r2SCAN+rVV10 with HSE06 band edges predicts that La_Pb in orthorhombic PbIBr [Pnma] (optimal growth conditions for forming the defect) (remark: further charges may be stable) has a formation energy E_f of the defect with charge +1 for a Fermi level at the top of the valence band of -1.59 eV.

r2SCAN with HSE06 band edges predicts that Tl_S in monoclinic Tl3BS3 [P2_1/m] (Wyck. 2e, frac. coords 0.33 0.25 0.57, defect's lowest-energy growth limit) (remark: further charges may be stable) has a formation energy E_f of the defect with charge -3 for a Fermi level at the top of the valence band of 8.22 eV.

r2SCAN with HSE06 band edges predicts that S_As in rhombohedral CaGa2As2 [R-3m] (optimal growth conditions for forming the defect) has a formation energy E_f of the defect with charge +1 for a Fermi level at the top of the valence band of 1.96 eV, a formation energy E_f of the defect with charge 0 for a Fermi level at the top of the valence band of 2.34 eV and a formation energy E_f of the defect with charge -1 for a Fermi level at the top of the valence band of 2.73 eV.

r2SCAN with HSE06 band edges predicts that N_O in trigonal GaGeO3 [P-31m] (optimal growth conditions for forming the defect) (remark: further charges may be stable) has a formation energy E_f of the defect with charge 0 for a Fermi level at the top of the valence band of 2.81 eV and a formation energy E_f of the defect with charge -1 for a Fermi level at the top of the valence band of 4.88 eV.

r2SCAN with HSE06 band edges gives C_As in orthorhombic BeSiAsP [I2_12_12_1] (optimal growth conditions for forming the defect) a formation energy E_f of the defect with charge 0 for a Fermi level at the top of the valence band of 2.29 eV and a formation energy E_f of the defect with charge -1 for a Fermi level at the top of the valence band of 2.36 eV.

r2SCAN with HSE06 band edges gives V_Tl in trigonal TlPt2Se3 [P-3m1] (optimal growth conditions for forming the defect) a formation energy E_f of the defect with charge 0 for a Fermi level at the top of the valence band of 0.44 eV and a formation energy E_f of the defect with charge -1 for a Fermi level at the top of the valence band of 0.45 eV.

r2SCAN+rVV10 with HSE06 band edges gives V_Al in chalcopyrite CuAlTe2 (optimal growth conditions for forming the defect) (remark: further charges may be stable) a formation energy E_f of the defect with charge -3 for a Fermi level at the top of the valence band of 3.90 eV.

r2SCAN with HSE06 band edges gives V_Sc in orthorhombic CuScHfSe4 [Imma] (optimal growth conditions for forming the defect) (remark: further charges may be stable) a formation energy E_f of the defect with charge -3 for a Fermi level at the top of the valence band of 2.83 eV.